When ordered Sn0.25Ge0.5Si0.25 in I-42d, no. 122 is calculated with r²SCAN's bands fitted to HSE06's (with spin-orbit coupling), the HSE06+SOC band gap of the bands used is 0.92 eV.
We ran r²SCAN's bands fitted to HSE06's (with spin-orbit coupling) on marcasite-type osmium diantimonide (temperature: 300, bands: hse06, carriers: electrons, doping: 19) and found that its HSE06+SOC band gap of the bands used is 0.92 eV.
When SrSnI4 in C2/m, no. 12 is calculated with r²SCAN's bands fitted to HSE06's (with spin-orbit coupling), the HSE06+SOC band gap of the bands used is 2.81 eV.
When LiMoO2 in P-1, no. 2 is calculated with r²SCAN's bands fitted to HSE06's (with spin-orbit coupling), the HSE06+SOC band gap of the bands used is 1.56 eV.
We ran r²SCAN's bands fitted to HSE06's (with spin-orbit coupling) on Cu2HgSiS4 in Pmn2_1, no. 31 and found that its HSE06+SOC band gap of the bands used is 1.68 eV.
We ran r²SCAN's bands fitted to HSE06's (with spin-orbit coupling) on RbAs in P2_12_12_1, no. 19 and found that its HSE06+SOC band gap of the bands used is 1.29 eV.
We ran r²SCAN's bands fitted to HSE06's (with spin-orbit coupling) on CuInSiS4 in I-4 and found that its HSE06+SOC band gap of the bands used is 2.81 eV.